Simulation summary

TiV2Ta3Ge3 (Amm2), +6.75% shear strain between [001] and [100] by PBEsol+DMFT => electronic heat capacity coefficient γ 36.945 mJ/(mol K²)
Mg₂In₃Ga₂ (P1̄) by r2SCAN => energy above hull 69 meV/atom, cohesive energy 2.38 eV/atom, states at Fermi level 0.31 per eV per atom, unenhanced Sommerfeld coefficient 5.18 mJ/(mol K²), density 5.61 g/cm³